Ag12In3Sn [P4/mmm] by DFT (PBEsol) => volume of the unit cell (Z = 1) 285.7 Å³
CuGaTeSe [R3m] by r2SCAN+rVV10 => volume of the unit cell (hexagonal axes) 295.6 Å³, number of atoms in the cell 12
Sr2MnO2Cl2 [I4/mmm] by DFT (PBEsol) => volume of the unit cell 245.8 Å³, number of formula units Z 2
Zr6InBi [Pm-3] by PET-MAD-S 1.6 (machine-learned potential) => volume of the unit cell 183.2 Å³, number of atoms in the cell 8, volume per atom 22.91 Å³
CuNiSe2 [Pc] by r2SCAN meta-GGA => volume of the unit cell 134.2 Å³, number of atoms in the cell 8
δ-AuSn by MACE-MPA-0 (a learned potential that was trained on PBE), at its own relaxed structure and not DFT's => volume of the unit cell 95.40 Å³, number of formula units Z 2
Ta2MoZn [P4/mmm] by DFT (PBEsol) => volume of the unit cell (Z = 1) 64.03 Å³
Sc2ReAl [Fm-3m] by r2SCAN meta-GGA => volume of the unit cell 287.0 Å³, number of formula units Z 4
OsSbSe [P21/c] by r2SCAN meta-GGA => volume of the unit cell (12 atoms) 241.9 Å³, volume per atom 20.16 Å³
HfTaSi [I4/mmm] by r2SCAN meta-GGA => volume of the unit cell 212.5 Å³, number of atoms in the cell 12
RbCsPdC2 [P3m1] by DFT-LDA => volume of the unit cell 128.3 Å³, number of formula units Z 1
Ta3NbC2N2 [P-6m2] by DFT (PBEsol) => volume of the unit cell 87.63 Å³, number of formula units Z 1